{"formula": "LuO(IO3)", "sg": "P21", "xc": "HSE06", "total magnetic moment per formula unit [μB]": 0.00}
{"formula": "tetragonal UFe2Si2", "sg": "I4/mmm", "xc": "PBEsol", "total magnetic moment per formula unit [μB]": 0.29}
{"formula": "tetragonal SrAg2Sn2", "sg": "I4/mmm", "xc": "r2SCAN+rVV10", "total magnetic moment per formula unit [μB]": 0.00}
{"formula": "Fe5Ir", "sg": "P4/mmm", "xc": "r2SCAN", "total magnetic moment per formula unit [μB]": 14.76}
{"formula": "NaSbF6", "sg": "R-3", "xc": "r2SCAN", "total magnetic moment per formula unit [μB]": 0.00}
{"formula": "tetragonal DyAgSb2", "sg": "P4/nmm", "xc": "PBE", "remark": "4f moments left out", "total magnetic moment per formula unit [μB]": 0.00}
{"formula": "U3Fe2C5", "sg": "I4/mmm", "xc": "r2SCAN", "total magnetic moment per formula unit [μB]": 1.23}
{"formula": "NaY2OF5", "sg": "I-4m2", "xc": "r2SCAN", "total magnetic moment per formula unit [μB]": 0.00}